First-principles data

r2SCAN+rVV10 with HSE06 band edges gives Cd on the Te site in tetragonal BeCd<sub>3</sub>Te<sub>4</sub> in I-42m, No. 121 a full width at half maximum of the emission band at room temperature for electron capture at charge +1 of 0.44 eV.